compound; symmetry; functional; remark; formation energy referenced to the Fm-3m phases of ScS and ScSe [meV atom⁻¹]
Sc2SeS; P4/mmm; WC; doubtful: it includes the strain energy of another functional's geometry; 28.50